DFT results

compound; space group; case; method; HSE06 adsorption energy of CO [eV]
GeSb4Se7; P-3m1; (0001) surface; the study of adsorption in HSE06 (starting from r²SCAN+rVV10's structures); -0.03